Simulation summary

r2SCAN+rVV10 gives monoclinic C16H17NO2S [No. 4] a unit-cell volume (Z = 2) of 690.4 Å³.

PET-MAD-S 1.6 (machine-learned potential) gives AgCl [R3m] a cell volume (hexagonal axes, 24 atoms) of 644.6 Å³ and a volume per atom of 26.86 Å³.